First-principles data

| Compound | Space group | Functional | Remark | Result |
|---|---|---|---|---|
| O8 Te3 | C2 | r²SCAN+rVV10 | - | volume of the unit cell 288.0 Å³; number of formula units Z 2 |
| Cs3 O4 Rh1 | I4/mmm | PBEsol | - | volume of the unit cell 346.2 Å³; number of formula units Z 2 |
| AgAlSiTe2Se2 | C2 | MACE-MPA-0 (machine-learned potential) | - | volume of the unit cell 401.7 Å³; number of formula units Z 2 |
| Al3 As2 P1 | Cc | WC | - | volume of the unit cell (Z = 4) 529.8 Å³ |
| In1 P2 Tl1 | R3m | LDA | - | volume of the unit cell (hexagonal axes, Z = 3) 312.0 Å³ |
| Be1 Cr2 O4 | Fd-3m | r²SCAN+U | - | volume of the unit cell 496.2 Å³; number of atoms in the cell 56 |
| Cr2 Mn3 V4 | P-3m1 | r2SCAN | - | volume of the unit cell (9 atoms) 116.4 Å³; volume per atom 12.93 Å³ |
| Li1 Lu1 Te2 | P-3m1 | HSE06 | - | volume of the unit cell (Z = 1) 110.3 Å³ |
| Au1 La4 | C2/m | PBEsol | - | volume of the unit cell 620.2 Å³; number of atoms in the cell 20 |
| Hg1 Mg3 S8 Zn4 | P3m1 | r2SCAN | - | volume of the unit cell 343.9 Å³; number of formula units Z 1 |
| Al7 Co1 O32 Ru8 | P-1 | r2SCAN | - | volume of the unit cell (48 atoms) 469.4 Å³ |
| YAlS3 | Ama2 | r²SCAN+rVV10 | - | volume of the unit cell 506.8 Å³; number of formula units Z 4; volume per atom 25.34 Å³ |
| As5 Ga3 In3 Sb1 | Pmm2 | PBEsol | - | volume of the unit cell (Z = 1) 315.8 Å³ |
| Cl4 F2 Rb2 Si1 | C2/m | PET-MAD-S 1.6 (machine-learned potential) | - | volume of the unit cell (18 atoms) 451.2 Å³; volume per atom 25.07 Å³ |
| Fe1 Mn4 | I4/m | HISS | not the ground state; doubtful | volume of the unit cell 103.6 Å³; number of formula units Z 2 |
| O3 Sr4 | P4mm | r2SCAN | - | volume of the unit cell 1773 Å³; number of formula units Z 11 |
| Janus PtSSe | P3m1 | rev-vdW-DF2 | - | volume of the unit cell 58.81 Å³; number of formula units Z 1 |
| Ti4C3 | R3m | MACE-MPA-0 (machine-learned potential) | - | volume of the unit cell (hexagonal axes) 246.6 Å³; number of formula units Z 3; volume per atom 11.74 Å³ |
| anorthite (CaAl2Si2O8) | P-1 | r2SCAN | - | volume of the unit cell (52 atoms) 667.7 Å³ |
| Cd1 Cr2 O6 Y1 | Pm | PBE+U | - | volume of the unit cell 223.6 Å³; number of atoms in the cell 20; volume per atom 11.18 Å³ |
| Ga1 In1 N5 Sc3 | R3m | LDA | - | volume of the unit cell (hexagonal axes) 323.5 Å³; number of formula units Z 3 |
| gamma-InSe | - | PBEsol+D3(BJ) | - | volume of the unit cell (hexagonal axes, Z = 6) 335.4 Å³; volume per atom 27.95 Å³ |
| ScVGe | P4/nmm | r2SCAN | - | volume of the unit cell 102.1 Å³; number of atoms in the cell 6 |
| P1 Se1 Y1 Zr1 | R3m | PBEsol | - | volume of the unit cell (hexagonal axes) 248.4 Å³; number of formula units Z 3 |